Calculated properties

crystal  space group  system  expt.  functional  remark  result
PbSn3Te4 (2 0 1)  Cmmm, No. 65  PbSn3Te4-terminated, with PbSn3Te4 beneath, from the bulk band edges  -  r²SCAN+rVV10  -  E_vac − E_CBM 3.8 eV
BaPd3  R-3m, No. 166  -  -  r2SCAN  -  g(EF) 0.78 per eV per atom
Na5Mg3Sb2O10  P1, No. 1  -  -  HSE06, on the structure from r²SCAN+U  -  high-frequency dielectric constant (HSE06) 3.23
α-MoB2  -  uniaxial strain ε = +1% along [1-100]  unstrained MoB2 (hexagonal, P6/mmm): band gap = 0 eV (metallic, no gap)  PBEsol  -  theoretical energy band gap 0.0 eV
Sc3CoZn2  P4/mmm  (110) surface, 9.0 Å film  -  HSE06  doubtful: it includes the strain energy of another functional's geometry  surface energy γ 1.6 J m⁻²
Al21.3Mg17Si4.3O57.4 glass  -  -  -  r²SCAN+rVV10  a learned potential made the glass  ion-clamped dielectric constant 2.74; static dielectric constant κ 8.40
LiHg2(NO3)2  C2/m, No. 12  -  -  r2SCAN  -  formation energy from the elements -0.6 eV atom⁻¹
C9H13CuN4S4  P-1, No. 2  -  -  r²SCAN+rVV10  -  volume per atom 11 Å3/atom
BaCaGa4O8  P-31m, No. 162  -  -  HSE06  -  theoretical energy band gap 4.6 eV
In3Al2NP4  R3m  -  -  LDA  doubtful: it includes the strain energy of another functional's geometry  formation energy from the elements -0.3 eV atom⁻¹
K2Te3  Pnma, No. 62  H in an interstitial position  -  r²SCAN+rVV10 with HSE06 band edges  -  (-/+) charge transition level above the VBM 0.68 eV; (-/+) charge transition level below the CBM 0.59 eV
ZrSnS2Se2  P3m1, No. 156  As substitutional on S (next to 3 Zr), 1-in-8 replacement  -  r²SCAN+D3(BJ)  -  theoretical largest Eg near the Fermi energy 0.289 eV; theoretical gap between the highest occupied and lowest unoccupied levels 0.000 eV
Ca3ZnMnO6  R-3c, No. 167  at a temperature of 600 K  -  r²SCAN+U  -  lattice thermal conductivity along the a axis within a single 100 nm grain 1.7 W m⁻¹ K⁻¹; b-axis lattice thermal conductivity of a single 100 nm grain 1.7 W m⁻¹ K⁻¹; single-grain lattice thermal conductivity κl (c axis, 100 nm grain) 2.8 W m⁻¹ K⁻¹
AgMg2InS4  I-42m  In vacancy, in the growth that favours it most  -  r²SCAN with HSE06 band edges  further charges may be stable  formation energy (charge +3, Fermi level at VBM) 1.38 eV; formation energy (charge +2, Fermi level at VBM) 1.74 eV; formation energy (charge +1, Fermi level at VBM) 1.72 eV; formation energy (charge 0, Fermi level at VBM) 3.03 eV; formation energy (charge -1, Fermi level at VBM) 4.58 eV; formation energy (charge -2, Fermi level at VBM) 6.48 eV
Pd8Au2Al  C2/m, No. 12  -  -  r2SCAN  -  Pd 4d projected DOS at the Fermi level (states/eV per Pd atom) 1.00; Au 5d projected DOS at the Fermi level (states/eV per Au atom) 0.22; Al 3p projected DOS at the Fermi level (states/eV per Al atom) 0.15
BiScSe3  P21/m, No. 11  at a temperature of 300 K  -  r²SCAN+rVV10  -  lattice thermal conductivity κL in the a direction 1.5 W m⁻¹ K⁻¹; phonon thermal conductivity along b 2.9 W m⁻¹ K⁻¹; lattice thermal conductivity κl in the c direction 1.4 W m⁻¹ K⁻¹
Zr3Co8Ga  P3m1  -  -  r2SCAN  -  ⟨V_Bader⟩(Zr) 13.4 Å3; ⟨V_Bader⟩(Co) 13.4 Å3; ⟨V_Bader⟩(Ga) 15.2 Å3
In4GaSb2As3  Cm, No. 8  (100)-plane biaxial strain: +1%  -  MACE-MPA-0 (machine-learned potential)  -  volume per atom 31 Å3/atom
Co2ZnB  C2/m, No. 12  -  -  r2SCAN  -  ωp 2.66 eV; root mean square (RMS) electron velocity on the Fermi surface 2.21 ×10⁵ m/s; product of resistivity and mean free path 17.1 ×10⁻¹⁶ Ω m²; smallest intraband plasma frequency 1.93 eV; maximum plasma energy ħω_p 3.37 eV; product of resistivity and electron mean free path along the most favourable axis 11.0 ×10⁻¹⁶ Ω m²
KBO2  R-3c, No. 167  -  -  r²SCAN+rVV10  -  theoretical energy band gap 4.8 eV
Y2Pt9Al  Cmmm, No. 65  -  -  r2SCAN  -  worst-axis ρ0λ 16.9 ×10⁻¹⁶ Ω m²
Sr2Ir3Al9  C2/c, No. 15  -  -  r2SCAN  -  formation energy from the elements -0.7 eV atom⁻¹
Nb2ZnIn  P4/mmm, No. 123  -  -  r2SCAN  -  imaginary dielectric function ε2 (interband only) at 0.5 eV 45; imaginary dielectric function ε2 (interband only) at 0.75 eV 51; imaginary dielectric function ε2 (interband only) at 1 eV 29; imaginary dielectric function ε2 (interband only) at 1.25 eV 21; imaginary dielectric function ε2 (interband only) at 1.5 eV 19; imaginary dielectric function ε2 (interband only) at 2 eV 18
P4mm BaTiO3(100) on I-42m Cu2CdSnTe4(001)  -  -  -  r²SCAN+rVV10  -  shortest film–substrate distance 1.93 Å